r2SCAN+rVV10 gives C11H14BrKN4O2Pt (C2/m) a convex hull distance ΔE_hull of 220 meV/atom, a cohesive energy of 4.68 eV atom⁻¹, a crystallographic density D_x of 2.53 g/cm3 and a formation energy with SOC of -0.238 eV atom⁻¹. r2SCAN+rVV10 predicts that RbNaHfTe3 (C2/c) has a convex hull distance ΔE_hull of 46 meV/atom, a cohesive energy of 3.78 eV atom⁻¹, a crystallographic density D_x of 5.06 g/cm3 and a formation energy with SOC of -1.087 eV atom⁻¹. r2SCAN+U gives Li6CuB4O10 (P-1) a convex hull distance ΔE_hull of 6 meV/atom and a crystallographic density D_x of 2.58 g/cm3. r2SCAN+rVV10 gives C15H18O3 (C2) a convex hull distance ΔE_hull of 182 meV/atom, a cohesive energy of 4.81 eV atom⁻¹ and a crystallographic density D_x of 1.37 g/cm3.